DFT results

1. BeB2O4 [Cc]: DFT (r2SCAN) phononic thermal conductivity κ_ph parallel to the crystallographic a axis at 300 K from the BTE at the r2SCAN level 77.66 W m-1 K-1, b-axis lattice thermal conductivity at 300 K from the Boltzmann transport equation with r2SCAN 80.37 W m-1 K-1, c-axis lattice thermal conductivity at 300 K from the Boltzmann transport equation with r2SCAN 97.41 W m-1 K-1, mean free path above which phonons carry half of the heat at 300 K (Boltzmann transport, r²SCAN) 270.1 nm, isotopically pure average lattice thermal conductivity at 300 K (r2SCAN, BTE) 86.56 W m-1 K-1, Γ_4ph/Γ_total of heat-carrying phonons at 300 K (r2SCAN, BTE) 1.3 %
2. MgCa3O4 [Cmmm]: DFT (r2SCAN) phononic thermal conductivity κ_ph parallel to the crystallographic a axis at 300 K from the BTE at the r2SCAN level 7.49 W m-1 K-1, b-axis lattice thermal conductivity at 300 K from the Boltzmann transport equation with r2SCAN 6.84 W m-1 K-1, c-axis lattice thermal conductivity at 300 K from the Boltzmann transport equation with r2SCAN 7.61 W m-1 K-1, mean free path above which phonons carry half of the heat at 300 K (Boltzmann transport, r²SCAN) 35.7 nm, isotopically pure average lattice thermal conductivity at 300 K (r2SCAN, BTE) 7.37 W m-1 K-1, Γ_4ph/Γ_total of heat-carrying phonons at 300 K (r2SCAN, BTE) 22.0 %
3. Zn2Cd3TeSe4 [Imm2]: r²SCAN+rVV10 phononic thermal conductivity κ_ph parallel to the crystallographic a axis at 300 K from the BTE at the r2SCAN level 3.50 W m-1 K-1, b-axis lattice thermal conductivity at 300 K from the Boltzmann transport equation with r2SCAN 2.60 W m-1 K-1, c-axis lattice thermal conductivity at 300 K from the Boltzmann transport equation with r2SCAN 2.82 W m-1 K-1, mean free path above which phonons carry half of the heat at 300 K (Boltzmann transport, r²SCAN) 87.8 nm, isotopically pure average lattice thermal conductivity at 300 K (r2SCAN, BTE) 3.01 W m-1 K-1, Γ_4ph/Γ_total of heat-carrying phonons at 300 K (r2SCAN, BTE) 19.3 %
4. ordered Mg0.75Cd0.25Se [P-43m]: r²SCAN+rVV10 phononic thermal conductivity κ_ph parallel to the crystallographic a axis at 300 K from the BTE at the r2SCAN level 8.50 W m-1 K-1, b-axis lattice thermal conductivity at 300 K from the Boltzmann transport equation with r2SCAN 8.50 W m-1 K-1, c-axis lattice thermal conductivity at 300 K from the Boltzmann transport equation with r2SCAN 8.50 W m-1 K-1, mean free path above which phonons carry half of the heat at 300 K (Boltzmann transport, r²SCAN) 92.7 nm, isotopically pure average lattice thermal conductivity at 300 K (r2SCAN, BTE) 8.86 W m-1 K-1, Γ_4ph/Γ_total of heat-carrying phonons at 300 K (r2SCAN, BTE) 17.2 %
5. GaInTl2Te4 [P4/nbm]: r²SCAN+rVV10 phononic thermal conductivity κ_ph parallel to the crystallographic a axis at 300 K from the BTE at the r2SCAN level 0.25 W m-1 K-1, b-axis lattice thermal conductivity at 300 K from the Boltzmann transport equation with r2SCAN 0.25 W m-1 K-1, c-axis lattice thermal conductivity at 300 K from the Boltzmann transport equation with r2SCAN 0.77 W m-1 K-1, mean free path above which phonons carry half of the heat at 300 K (Boltzmann transport, r²SCAN) 3.4 nm, isotopically pure average lattice thermal conductivity at 300 K (r2SCAN, BTE) 0.43 W m-1 K-1, Γ_4ph/Γ_total of heat-carrying phonons at 300 K (r2SCAN, BTE) 29.5 %
6. BaZnO2 [P3121]: DFT (r2SCAN) phononic thermal conductivity κ_ph parallel to the crystallographic a axis at 300 K from the BTE at the r2SCAN level 2.75 W m-1 K-1, b-axis lattice thermal conductivity at 300 K from the Boltzmann transport equation with r2SCAN 2.75 W m-1 K-1, c-axis lattice thermal conductivity at 300 K from the Boltzmann transport equation with r2SCAN 3.16 W m-1 K-1, mean free path above which phonons carry half of the heat at 300 K (Boltzmann transport, r²SCAN) 41.0 nm, isotopically pure average lattice thermal conductivity at 300 K (r2SCAN, BTE) 2.90 W m-1 K-1, Γ_4ph/Γ_total of heat-carrying phonons at 300 K (r2SCAN, BTE) 9.6 %
7. BaCaMgBi2 [Cmc21]: r²SCAN+rVV10 phononic thermal conductivity κ_ph parallel to the crystallographic a axis at 300 K from the BTE at the r2SCAN level 2.54 W m-1 K-1, b-axis lattice thermal conductivity at 300 K from the Boltzmann transport equation with r2SCAN 1.83 W m-1 K-1, c-axis lattice thermal conductivity at 300 K from the Boltzmann transport equation with r2SCAN 1.46 W m-1 K-1, mean free path above which phonons carry half of the heat at 300 K (Boltzmann transport, r²SCAN) 29.8 nm, isotopically pure average lattice thermal conductivity at 300 K (r2SCAN, BTE) 1.96 W m-1 K-1, Γ_4ph/Γ_total of heat-carrying phonons at 300 K (r2SCAN, BTE) 10.3 %
8. MgCu2GeSe4 [I-42m]: DFT (r2SCAN) phononic thermal conductivity κ_ph parallel to the crystallographic a axis at 300 K from the BTE at the r2SCAN level 5.08 W m-1 K-1, b-axis lattice thermal conductivity at 300 K from the Boltzmann transport equation with r2SCAN 5.08 W m-1 K-1, c-axis lattice thermal conductivity at 300 K from the Boltzmann transport equation with r2SCAN 4.36 W m-1 K-1, mean free path above which phonons carry half of the heat at 300 K (Boltzmann transport, r²SCAN) 123.9 nm, isotopically pure average lattice thermal conductivity at 300 K (r2SCAN, BTE) 4.90 W m-1 K-1, Γ_4ph/Γ_total of heat-carrying phonons at 300 K (r2SCAN, BTE) 16.1 %